Computed values

SrLaGd₂Cu₂TaO₁₀ [P1̄] by r2SCAN+U -> volume 12.8 Å^3/atom
Ba₄RhAu [P2₁/c] by r²SCAN -> volume 44.8 Å^3/atom
ScPdP [P6̄2m] by r²SCAN -> volume 15.8 Å^3/atom
Rb3CaNp2O9 [P-3m1] by r²SCAN -> volume 16.1 Å^3/atom